First-principles data

C15 TaV₂ by DFT-PBEsol → unit cell volume 350.5 Å³, number of atoms in the cell 24